Simulation summary

With SevenNet-l3i5 (machine-learned potential), we obtain for W3Mo (Cmmm) a lowest optical-branch frequency at the BZ center (negative for an imaginary mode) of 51.07 1/cm.
With HSE06+D3(BJ), we obtain for VReS3Te (P3m1) (remark: doubtful: a missing or small moment may come from starting with too little spin, or none) a lowest optical-branch frequency at the BZ center (negative for an imaginary mode) of 50.58 1/cm.
Calculations on GaAlP2 (P-4m2) (+1% biaxial strain in the (001) plane) with DFT (PBEsol) yield a lowest optical-branch frequency at the BZ center (negative for an imaginary mode) of 119.0 1/cm, a mean κ_lat (T = 300 K) of 44.55 W/mK, a lattice thermal conductivity perpendicular to the c axis at room temperature of 47.75 W/mK, a lattice thermal conductivity in the c direction at room temperature of 38.13 W/mK and an average lattice thermal conductivity of the isotopically pure crystal at room temperature of 45.60 W/mK.
Calculations on rhombohedral CaPdCuZn (R3m, no. 160) with DFT (PBEsol) yield a lowest optical-branch frequency at the BZ center (negative for an imaginary mode) of 83.70 1/cm, an e-ph resistivity at room temperature (I ∥ ab) of 6.877 μΩ cm, a 300 K lattice-scattering resistivity along c of 18.34 μΩ cm, an e-ph coupling constant of 0.323 and a mean free path l_e of conduction electrons at room temperature of 12.48 nm.
With r²SCAN+rVV10, we obtain for Sn2CrMoS8 (P3m1) (remark: not the ground state; doubtful: differences from other cells or methods may come from unequal k-meshes, smearings or other settings) a lowest optical-branch frequency at the BZ center (negative for an imaginary mode) of -54.26 1/cm.
Calculations on tetragonal Zr2Pt2GaSb (I-42d, no. 122) (at 4 GPa) with DFT (PBEsol) yield a lowest optical-branch frequency at the BZ center (negative for an imaginary mode) of 100.5 1/cm.
With r²SCAN+D3(BJ), we obtain for C3IN (P21/m) (at 3 GPa) a lowest optical-branch frequency at the BZ center (negative for an imaginary mode) of 53.24 1/cm.
Calculations on hexagonal Ti4ZnInP2 (P-6m2, no. 187) with DFT (PBEsol) yield a lowest optical-branch frequency at the BZ center (negative for an imaginary mode) of 76.04 1/cm.
Calculations on TiSi4C5 (I-4) (+3.6% biaxial strain in the (001) plane, other dimensions held) with DFT (r2SCAN) yield a lowest optical-branch frequency at the BZ center (negative for an imaginary mode) of 289.8 1/cm, a relative permittivity ε_r (electronic contribution, averaged over directions) of 9.003, an orientationally averaged refractive index in the long-wavelength limit of 3.001 and an optical anisotropy Δn (n_e − n_o) of -0.036.
Calculations on BiNbO4 (C2/c) with DFT (r2SCAN) yield a lowest optical-branch frequency at the BZ center (negative for an imaginary mode) of 68.48 1/cm, a mean κ_lat (T = 300 K) of 1.643 W/mK and an average lattice thermal conductivity of the isotopically pure crystal at room temperature of 1.643 W/mK.
With PET-MAD-S 1.6 (machine-learned potential), we obtain for tetragonal BaGa6 (P4/mmm, no. 123) a lowest optical-branch frequency at the BZ center (negative for an imaginary mode) of 24.61 1/cm.
Calculations on rhombohedral GaAl4P5 (R3m, no. 160) with PET-OMAD-S+D3(BJ) (machine-learned potential) yield a lowest optical-branch frequency at the BZ center (negative for an imaginary mode) of 59.99 1/cm, a mean κ_lat (T = 300 K) of 42.21 W/mK, a lattice thermal conductivity perpendicular to the c axis at room temperature of 49.64 W/mK, a lattice thermal conductivity in the c direction at room temperature of 27.34 W/mK and an average lattice thermal conductivity of the isotopically pure crystal at room temperature of 42.81 W/mK.
With MACE-MPA-0+D3(BJ) (machine-learned potential), we obtain for monoclinic Cs2PbZn2Se4 (C2/m, no. 12) a lowest optical-branch frequency at the BZ center (negative for an imaginary mode) of 40.66 1/cm.
With rVV10, we obtain for rhombohedral CNH6F (R3m, no. 160) (+1.5% biaxial strain in the (0001) plane) a lowest optical-branch frequency at the BZ center (negative for an imaginary mode) of 132.0 1/cm.
With DFT (PBEsol), we obtain for orthorhombic IrPt (Pmma, no. 51) a lowest optical-branch frequency at the BZ center (negative for an imaginary mode) of 69.68 1/cm.
Calculations on tetragonal Hg3SeTe2 (I-4m2, no. 119) (-2.25% uniaxial strain along [100]) with Stillinger-Weber (force field) yield a lowest optical-branch frequency at the BZ center (negative for an imaginary mode) of 44.62 1/cm.
Calculations on trigonal InGa2Al3P6 (P3m1, no. 156) with PET-OMat-S (machine-learned potential) yield a lowest optical-branch frequency at the BZ center (negative for an imaginary mode) of 44.52 1/cm, a mean κ_lat (T = 300 K) of 28.77 W/mK, a lattice thermal conductivity perpendicular to the c axis at room temperature of 33.86 W/mK, a lattice thermal conductivity in the c direction at room temperature of 18.59 W/mK and an average lattice thermal conductivity of the isotopically pure crystal at room temperature of 29.13 W/mK.
With PET-OMat-S (machine-learned potential), we obtain for hexagonal CsGdS2 (P63/mmc, no. 194) a lowest optical-branch frequency at the BZ center (negative for an imaginary mode) of 33.31 1/cm.
With rVV10, we obtain for rhombohedral SiSTe (R-3m, no. 166) a lowest optical-branch frequency at the BZ center (negative for an imaginary mode) of 23.46 1/cm.
Calculations on monoclinic AlGaSe2 (Cm, no. 8) with DFT (LDA) yield a lowest optical-branch frequency at the BZ center (negative for an imaginary mode) of 52.28 1/cm.
Calculations on wurtzite cadmium sulphide (-1% uniaxial strain along [11-20]) with DFT (PBEsol) yield a lowest optical-branch frequency at the BZ center (negative for an imaginary mode) of 42.30 1/cm, a mean κ_lat (T = 300 K) of 13.42 W/mK, a lattice thermal conductivity perpendicular to the c axis at room temperature of 13.18 W/mK, a lattice thermal conductivity in the c direction at room temperature of 13.92 W/mK and an average lattice thermal conductivity of the isotopically pure crystal at room temperature of 14.11 W/mK. When unstrained CdS (greenockite, P63mc) is measured, the thermal conductivity is 14 W/(m K) (in the basal plane) and the thermal conductivity is 16 W/(m K) (along c). When unstrained CdS (hexagonal, P63mc) is measured, the thermal conductivity is 15.9 W/(m K) (single crystal, 298 K).
Calculations on cubic perovskite BaMoO3 (Pm-3m) (+0.5% uniaxial strain along [001]) with PET-OMat-S (machine-learned potential) yield a lowest optical-branch frequency at the BZ center (negative for an imaginary mode) of 125.5 1/cm.
Calculations on triclinic CaB2SiS6 (P1, no. 1) with DFT (r2SCAN) yield a lowest optical-branch frequency at the BZ center (negative for an imaginary mode) of 69.57 1/cm, a relative permittivity ε_r (electronic contribution, averaged over directions) of 5.518 and an orientationally averaged refractive index in the long-wavelength limit of 2.349.
With DFT (r2SCAN), we obtain for rhombohedral Ca3Al2Te6 (R3, no. 146) a lowest optical-branch frequency at the BZ center (negative for an imaginary mode) of 22.18 1/cm.
With rVV10, we obtain for orthorhombic CdSnS2 (Amm2, no. 38) a lowest optical-branch frequency at the BZ center (negative for an imaginary mode) of 35.64 1/cm.
With rVV10, we obtain for hexagonal nitrogen (N) (P63/mmc, no. 194) (at 1.5 GPa) a lowest optical-branch frequency at the BZ center (negative for an imaginary mode) of -76.73 1/cm.
Calculations on α-VIr (-1.2% uniaxial strain along [010]) with SG4 yield a lowest optical-branch frequency at the BZ center (negative for an imaginary mode) of 124.7 1/cm.
With DFT (PBEsol), we obtain for rhombohedral Ga6AlBi7 (R3m, no. 160) (remark: metallic, and in good metals electrons carry most of the heat; the lattice part leaves out scattering by electrons, so may be too high) a lowest optical-branch frequency at the BZ center (negative for an imaginary mode) of 17.60 1/cm and a lattice thermal conductivity in the c direction at room temperature of 9.036 W/mK.
Calculations on trigonal HgZn3STe3 (P3m1, no. 156) (+1.6% biaxial strain in the (10-10) plane) with GAM yield a lowest optical-branch frequency at the BZ center (negative for an imaginary mode) of 23.48 1/cm.
Calculations on trigonal CsK2ScP2O8 (P-3m1, no. 164) (+2.4% uniaxial strain along [11-20]) with DFT (r2SCAN) yield a lowest optical-branch frequency at the BZ center (negative for an imaginary mode) of 62.11 1/cm, a relative permittivity ε_r (electronic contribution, averaged over directions) of 2.851 and an orientationally averaged refractive index in the long-wavelength limit of 1.688.
With DFT (r2SCAN), we obtain for rhombohedral Ba3Cd3SbAs2H3 (R3, no. 146) (on the lattice of Ba3Mg3SbAs2H3) a lowest optical-branch frequency at the BZ center (negative for an imaginary mode) of 59.15 1/cm, a relative permittivity ε_r (electronic contribution, averaged over directions) of 9.562 and an orientationally averaged refractive index in the long-wavelength limit of 3.092.
With DFT (PBEsol), we obtain for SnGe5Si2 (Cmm2) (+1.5% biaxial strain in the (001) plane) a lowest optical-branch frequency at the BZ center (negative for an imaginary mode) of 64.57 1/cm.